Computed values

With r2SCAN+rVV10, we obtain for SiC(110) (F$\bar{4}$3m) on top of cubic Bi$_4$Si$_3$O$_{12}$(110) an interfacial work of separation of 1.95 J/m^2, a minimum atom–atom distance between film and substrate of 1.65 Å and a dipole-induced potential shift at the interface of 0.95 eV.

With DFT (r2SCAN), we obtain for LaIrCuAl$_5$ (Imm2, orthorhombic) a mean Bader basin volume V$_{Bader}$ of La of 22.7 Å3, a mean Bader basin volume V$_{Bader}$ of Ir of 38.5 Å3, a mean Bader basin volume V$_{Bader}$ of Cu of 26.6 Å3 and a mean Bader basin volume V$_{Bader}$ of Al of 11.3 Å3.

With r2SCAN+rVV10, we obtain for EuAcS$_2$ (P4/mmm, tetragonal) a n(Eu 5d) per atom summed over filled states of 1.5, a n(Eu 4f) per atom summed over filled states of 6.9, a centroid of the occupied Eu 4f PDOS (E$_F$ = 0) of -0.67 eV, a n(Ac 6d) per atom summed over filled states of 2.1, a n(Ac 5f) per atom summed over filled states of 0.4 and a centroid of the occupied Ac 5f PDOS (E$_F$ = 0) of -4.11 eV.

With r2SCAN shifted to the HSE06 gap, we obtain for Na$_2$Hf(BO$_3$)$_2$ (R$\bar{3}$, rhombohedral) a refractive index n (λ → ∞) of 1.69, an ion-clamped dielectric constant of 2.87, a refractive index n (λ = 589 nm) of 1.71, a Δn (long-wavelength limit) of 0.056, a Δn at 589 nm of 0.059 and an Abbe's number of 57.

Calculations on FeIr$_2$B (P$\bar{6}$m2, hexagonal) with DFT (r2SCAN) yield a max. atomic moment of 3.19 μ_B, a net magnetization of 0.80 T, an absolute DOS spin polarization at E$_F$ of 16 % and a FM stabilisation energy against the most favourable competing order of 44 meV per magnetic atom.

Calculations on MnP4O11 (P-1) with hybrid DFT (HSE06) yield a calculated energy band gap of 5.24 eV.

With r2SCAN with HSE06 band edges, we obtain for As on Si's site in Cd2SnSiP4 (I-4) a zero-phonon line (ZPL) for hole capture at q = 0 of 1.36 eV, a lattice relaxation energy for hole capture by the 0 charge state of 0.22 eV, an average vibrational quantum for hole capture by a center of charge 0 of 34 meV, a HR factor S, lower limit (h⁺ capture, charge state 0) of 6.4, a classical barrier for nonradiative hole capture in charge state 0 of 1.51 eV and an E$_{em}$ (radiative h⁺ capture, initial charge 0) of 1.15 eV.

With r2SCAN+rVV10, we obtain for the (100) defect chalcopyrite HgAl$_2$Se$_4$ surface a surface energy σ of 0.59 J/m^2.

Calculations on HgIrCl6 (C2) with hybrid DFT (HSE06) yield a size of the largest magnetic moment inside any iridium atomic sphere of 0.57 μ_B.

With r2SCAN+rVV10, we obtain for TlThSe2Cl (P21/m) a principal component of the electric field gradient at the chlorine site of 2.77 ×10²¹ V/m², a η$_Q$(Cl) of 0.36, an absolute value of the nuclear quadrupole coupling constant of chlorine of 5.46 MHz and a highest Cl NQR frequency of 2.79 MHz.

Calculations on BaAuAl$_2$ (Cmcm, orthorhombic) with DFT (r2SCAN) yield a 5d-projected local density of states at the Fermi level per eV per barium atom of 0.56, a 5d-projected local density of states at the Fermi level per eV per gold atom of 0.079 and a 3p-projected local density of states at the Fermi level per eV per aluminum atom of 0.39.

Calculations on orthorhombic PdSe$_2$(001) on top of cubic SiGe(110) with r2SCAN+rVV10 yield an interfacial work of separation of 0.88 J/m^2 and a minimum atom–atom distance between film and substrate of 2.31 Å.

Calculations on ScBr$_2$I (C2/m, monoclinic) (biaxially strained by +2.4% in the (001) plane, cell otherwise fixed) with rev-vdW-DF2 yield a m$_h$* (harmonic average over directions) of 0.753 m₀, an E(ε) − E(0) of 4.941 meV/atom and an average of the two in-plane principal stresses (tension taken as positive) of 1.052 GPa.

With r2SCAN+rVV10, we obtain for ZrN (100) grown on Tl2PtCl6 (100) a minimum atom–atom distance between film and substrate of 2.68 Å and a dipole-induced potential shift at the interface of -2.88 eV.

Calculations on ZrNbB$_2$ (Amm2, orthorhombic) with DFT (r2SCAN) yield an absolute value of the nuclear quadrupole coupling constant of niobium of 41.7 MHz and a highest Nb NQR frequency of 6.94 MHz.

With DFT (r2SCAN), we obtain for ScZrNi2Al4 (Amm2) a reflectivity at 450 nm of 46 %, a reflectivity at 550 nm of 53 %, a reflectivity at 633 nm of 54 % and a reflectivity at 650 nm of 55 %.